DFT results

tetragonal Cu4Au5Ga (space group P4/mmm, No. 123)
functional: r2SCAN
distance to the convex hull: 41 meV per atom
cohesive energy: 3.60 eV/atom
total density of states (TDOS) at E_F: 0.29 per eV per atom
γ_bare: 6.9 mJ/(mol K²)
density: 14.54 g/cc
formation energy E_f calculated with spin–orbit coupling (SOC): -0.055 eV/atom

trigonal Y2Ni3PtGa2 (space group P3m1, No. 156)
functional: r2SCAN
distance to the convex hull: 76 meV per atom
cohesive energy: 4.89 eV/atom
total density of states (TDOS) at E_F: 0.53 per eV per atom
γ_bare: 10.00 mJ/(mol K²)
density: 8.42 g/cc
formation energy E_f calculated with spin–orbit coupling (SOC): -0.686 eV/atom

tetragonal Cu2ZnAl (space group P4/mmm, No. 123)
functional: r2SCAN
distance to the convex hull: 10 meV per atom
cohesive energy: 3.39 eV/atom
total density of states (TDOS) at E_F: 0.18 per eV per atom
γ_bare: 1.68 mJ/(mol K²)
density: 7.21 g/cc

hexagonal Hf4C2BiTe (space group P-6m2, No. 187)
functional: r2SCAN
distance to the convex hull: 33 meV per atom
cohesive energy: 6.45 eV/atom
total density of states (TDOS) at E_F: 0.31 per eV per atom
γ_bare: 5.76 mJ/(mol K²)
density: 12.5 g/cc
formation energy E_f calculated with spin–orbit coupling (SOC): -0.789 eV/atom